{"formula": "Ag2Mg2SiO5", "sg": "Ama2", "xc": "r2SCAN", "conventional cell volume (Z = 16) [Å³]": 2038}
{"formula": "δ-WN", "xc": "PBE", "unit cell volume [Å³]": 20.75, "number of formula units Z": 1, "volume per atom [Å³]": 10.37}
{"formula": "Hf2Ti2CN3", "sg": "Pmm2", "xc": "PBE", "unit cell volume (8 atoms) [Å³]": 87.78}
{"formula": "CaGa4", "sg": "I4/mmm", "xc": "r2SCAN", "cell volume (Z = 2) [Å³]": 198.6}
{"formula": "TlCe(SO4)2", "sg": "R-3m", "xc": "r2SCAN+U", "cell volume (hexagonal axes, Z = 3) [Å³]": 513.4}
{"formula": "CsK2Cu3As2", "sg": "R-3m", "xc": "PBEsol", "unit cell volume (hexagonal axes) [Å³]": 600.1, "number of formula units Z": 3}
{"formula": "GdTcB4", "sg": "Cmmm", "xc": "r2SCAN", "conventional cell volume (24 atoms) [Å³]": 250.6}
{"formula": "HfMoTi2O8", "sg": "P422", "xc": "PET-OMat-S (machine-learned potential)", "volume of the unit cell [Å³]": 124.7, "number of atoms in the cell": 12}
{"formula": "VMnSb", "sg": "P4/nmm", "xc": "r2SCAN+rVV10", "unit cell volume (6 atoms) [Å³]": 104.8}
{"formula": "CsCl-type CaTl", "xc": "LDA", "unit cell volume [Å³]": 53.70, "number of formula units Z": 1}
{"formula": "HfZrTiGeO8", "sg": "P222", "xc": "MACE-MPA-0 (machine-learned potential)", "unit-cell volume [Å³]": 128.0, "number of formula units Z": 1}
{"formula": "Mg3HgS4", "sg": "P-43m", "xc": "PET-MAD-S 1.6 (machine-learned potential)", "unit cell volume (8 atoms) [Å³]": 187.9, "volume per atom [Å³]": 23.49}
{"formula": "Cu2Ga2STe3", "sg": "P1", "xc": "PBEsol", "volume of the conventional unit cell [Å³]": 196.1, "number of atoms in the cell": 8}
{"formula": "CsAu(IO3)4", "sg": "P-1", "xc": "r2SCAN", "cell volume V [Å³]": 317.5, "number of formula units Z": 1}
{"formula": "W2CrMoO12", "sg": "Imm2", "xc": "PET-OMat-S (machine-learned potential)", "unit cell volume [Å³]": 449.4, "number of formula units Z": 2}
{"formula": "Mg5CrNi2O8", "sg": "P4/mmm", "xc": "HSE06", "unit cell volume (16 atoms) [Å³]": 150.0}